Calculations on Y3ScGa2 (Ibam) with r2SCAN meta-GGA yield an occupation n_4p per Ga atom of 2.7 and a centroid of the occupied Ga 4p PDOS (E_F = 0) of -1.47 eV. With TASK, we obtain for tetragonal AgGeO4Sc (I-4, No. 82) a calculated direct band gap of 3.773 eV. Calculations on Cmcm Ca3VN3(010) on P-3m1 HfS2(0001) with r²SCAN+rVV10 with HSE06 band edges yield a valence band offset E_v(Ca3VN3) − E_v(HfS2) of 1.06 eV and a conduction band offset E_c(Ca3VN3) − E_c(HfS2) of 1.12 eV. With r²SCAN+rVV10, we obtain for Fm-3m Al(100) on C2/m Al2O3(100) (remark: this method failed a lab check: work of separation) a work of separation per unit area of 0.35 J m⁻².